First-principles data

Crystal; Symmetry; System; Theory; Remark; Result
Al2Zr2Mg; P4/mbm; -; r2SCAN meta-GGA; -; "interband contribution to ε2 at 0.5 eV 43; interband contribution to ε2 at 0.75 eV 42; interband contribution to ε2 at 1 eV 40; interband contribution to ε2 at 1.25 eV 41; interband contribution to ε2 at 1.5 eV 29; interband contribution to ε2 at 2 eV 17"
Zr5Sb3N; P63/mcm; -; r2SCAN meta-GGA; -; "mass per unit volume 7.82 g/cm^3; formation energy ΔEcp relative to the most competing phases 30 meV per atom; cohesion energy 5.59 eV atom⁻¹; DOS at EF 0.63 per eV per atom"
Hf4AlC2Se; P-6m2; +0.75% biaxial strain in the (0001) plane; DFT (PBEsol); -; V/N 16.1 Å3/atom
RaSrTa2O7; Immm; -; r2SCAN meta-GGA; -; "E_hull 0.0 meV per atom; cohesion energy 6.85 eV atom⁻¹; mass per unit volume 8.02 g/cm^3; formation energy per atom including spin-orbit coupling -3.296 eV atom⁻¹"
TaO(PO4); Pnma; electrons; HSE06 with spin–orbit coupling; -; "maximum S²σ/τ at 300 K 24 ×10¹⁰ W/(m K² s); maximum S²σ/τ at 600 K 38 ×10¹⁰ W/(m K² s); maximum S²σ/τ at 900 K 44 ×10¹⁰ W/(m K² s)"
CoSO4; Pnma; -; r²SCAN+U and HSE06; -; "high-frequency dielectric constant 2.88; ε_ion 4.65; refractive index 1.70; optical birefringence 0.015; reflectivity below the band gap 0.067; clamped-ion polarisability 6.31 Å³ per formula unit"
Pt4IrCo3; Pmma; -; r2SCAN meta-GGA; -; DOS at the Fermi level 0.79 per eV per atom
Al2Cu2Ag3(11-20) surface; R3m; slab thickness = 7.0 Å; HLE17; -; mean density of states in a window of roughly ±0.2 eV centred on EF 0.312 states/eV per atom
SrHCl; P4/nmm; -; r2SCAN meta-GGA; -; "pressure dependence ∂νi/∂P of the highest-frequency vibration 19.7 cm-1/GPa; mode Grüneisen parameter of the highest-frequency phonon 0.86; smallest Gruneisen parameter of phonon modes at 50 cm-1 and above 0.84; incompressibility 42 GPa"
CdMgO2(10-17) surface; R-3m; a half layer of Cd termination above O; r2SCAN meta-GGA; -; outward displacement of the outermost Cd atoms relative to the slab centre -0.06 angstrom
InScS2; R3m; -; HSE06 with spin–orbit coupling; -; "intrinsic carrier density at 600 K 1.2e+16 per cm³; intrinsic carrier density at 900 K 4.3e+17 per cm³"
TaSi2 on top of ZnSe(001); -; -; r²SCAN with HSE06 band edges; "this method failed a lab check: a barrier's change between two contacts on one III–V crystal; this method failed a lab check: a barrier's change between two nitrides or other such compounds on Si or Ge"; "Ec − EF at the interface 1.11 eV; EF − Ev at the interface 1.18 eV"
LiFe4N4; I4/m; -; r2SCAN meta-GGA; -; "maximum magnetic moment on an individual atom 3.03 μ_B; magnetic polarization J 0.00 T; absolute DOS spin polarization at EF 0.00 %; energy of the lowest non-ferromagnetic order relative to the ferromagnetic state -418 meV per magnetic atom"
Ga4Pt3NiSr2; P-4m2; -; r2SCAN meta-GGA; -; "interband contribution to ε2 at 0.5 eV 85; interband contribution to ε2 at 0.75 eV 60; interband contribution to ε2 at 1 eV 36; interband contribution to ε2 at 1.25 eV 26; interband contribution to ε2 at 1.5 eV 21; interband contribution to ε2 at 2 eV 15"
Pt3S2Se4; P-3m1; -; LDA (VWN); -; mean density of states in a window of roughly ±0.2 eV centred on EF 0.114 states/eV per atom
Bi2TlAsTe2; P-3m1; -; r²SCAN+rVV10; -; "mass per unit volume 8.35 g/cm^3; formation energy ΔEcp relative to the most competing phases 36 meV per atom; cohesion energy 2.80 eV atom⁻¹"